{"formula": "NaLi2Cd3P3 (sodium lithium cadmium phosphide)", "sg": "I-4m2, No. 119", "xc": "r²SCAN", "ρ_calc [g/cm³]": 4.36, "cohesive energy Ec [eV per atom]": 2.47}
{"formula": "ZnMn6O7", "sg": "R-3", "xc": "r²SCAN+U", "ρ_calc [g/cm³]": 5.58}
{"formula": "NaPd3H2 (sodium palladium hydride)", "sg": "Cmmm, No. 65", "xc": "r²SCAN", "ρ_calc [g/cm³]": 7.05, "cohesive energy Ec [eV per atom]": 2.99, "DOS at EF [per eV per atom]": 0.25}
{"formula": "cobalt dioxide", "sg": "I-42d, No. 122", "xc": "r²SCAN+U", "ρ_calc [g/cm³]": 2.63}